Calculated properties

NpI3 (space group Cmcm) was studied in r²SCAN+rVV10, where its bulk over shear modulus equals 1.67, its longitudinal sound speed equals 2.35 km/s, its transverse sound speed equals 1.36 km/s, its mean sound speed equals 1.51 km/s, its Debye temperature equals 134 K and its minimum lattice thermal conductivity equals 0.25 W/(m K).
La6Si2AsTe3 (space group C2/m) was studied in r²SCAN+rVV10, where its states at Fermi level with spin-orbit coupling equals 0.24 per eV per atom.
Within r²SCAN+rVV10, N8 P4 Pb1 Sn1 (space group Cm) is found to have a shear modulus of 63 GPa and a Young's modulus of 153 GPa.
calcium vanadium oxide (CaV<sub>2</sub>O<sub>6</sub>) (space group C2/m) was studied in DFT-r2SCAN, where its highest vibration at Γ, without the longitudinal shift equals 1031 cm⁻¹, its scattering efficiency of the strongest Raman line between 120 and 400 cm⁻¹ equals 267.3 10⁻⁹ per cm and steradian, its share of the strongest Raman line between 120 and 400 cm⁻¹ in the spectrum's area equals 11 % and its scattering efficiency of all the Raman lines between 120 and 400 cm⁻¹, longitudinal ones aside equals 1192.1 10⁻⁹ per cm and steradian.
Rb2ZnSbH (space group P21/m) was studied in r²SCAN+rVV10, where its quadrupole coupling size (Sb) equals 153 MHz, its highest NQR line (Sb) equals 44.8 MHz, its field gradient Vzz (H) equals 0.62 ×10²¹ V/m², its field gradient's asymmetry (H) equals 0.08, its quadrupole coupling size (H) equals 0.043 MHz and its highest NQR line (H) equals 0.033 MHz.
Hf2Ni3Si4 (space group Cmce) was studied in DFT-r2SCAN, where its states at the Fermi level equals 0.33 per eV per atom.
Within DFT-r2SCAN, the Y-Fe-Co-Ni compound Y<sub>3</sub>Fe<sub>2</sub>Co<sub>6</sub>Ni (space group R-3m) is found to have an elastic constant (C11) of 182 GPa, an elastic constant (C12) of 94.8 GPa, an elastic constant (C13) of 82.5 GPa, an elastic constant (C33) of 216 GPa, an elastic constant (C44) of 43.1 GPa and an elastic constant (C14) of 19.3 GPa.
Within DFT-HSE06, Hf1 N2 S1 Ti1 (space group I4mm) is found to have a computed band gap of 1.72 eV.